{"compound": "Pd-In compound Pd3In", "space_group": "Pm-3m", "method": "r2SCAN+D3(BJ)-ATM", "average volume per atom [Å³ per atom]": 15.8}
{"compound": "C17H14CuN5S", "space_group": "P-1", "method": "r2SCAN+rVV10", "electron occupation of the 3d subshell per copper atom": 9.7, "copper 3d band centre (filled states only, valence band top at zero) [eV]": -0.94, "electron occupation of the 2p subshell per carbon atom": 2.5, "carbon 2p band centre (filled states only, valence band top at zero) [eV]": -6.41, "electron occupation of the 2p subshell per nitrogen atom": 3.2, "nitrogen 2p band centre (filled states only, valence band top at zero) [eV]": -6.00}
{"compound": "BaZnO2 (barium zinc oxide)", "space_group": "P3121", "method": "mBJ", "electron band mass [m₀]": 0.46}
{"compound": "FrPbAt3", "space_group": "R-3c", "system": "(11-23) surface", "method": "r2SCAN+rVV10", "specific surface energy [J/m²]": 0.21}
{"compound": "AuVS2", "space_group": "R-3m", "method": "PBEsol", "formation energy per atom [eV atom⁻¹]": -0.70}
{"compound": "non-crystalline SnGeSe (atomic ratio Sn:Ge:Se = 5:26:69)", "method": "r2SCAN with HSE06's shift", "remark": "a learned potential made the glass; this method failed a lab check: Tauc gap, between like materials", "calculated optical band gap Eg from the Tauc plot [eV]": 1.610}
{"compound": "Mg2Hg3SeSTe3", "space_group": "C2221", "method": "PBEsol", "directionally averaged hole effective mass (harmonic mean) [m₀]": 0.228}
{"compound": "MgScGaS4 (magnesium scandium gallium sulfide)", "space_group": "Pnma", "system": "Ga 2p photoelectron line, reference: gallium, in space group 64", "method": "r2SCAN", "core-electron binding energy (CEBE) measured from the VB top [eV]": 1116.34, "core-level ΔEb [eV]": -0.06, "initial-state term of the binding energy shift ΔEB [eV]": -1.20, "final-state relaxation component of ΔBE [eV]": 1.14}